LDA run on Sc3AsTe2 (space group R-3m) finished: repulsion by spin fluctuations μₛ = 0.22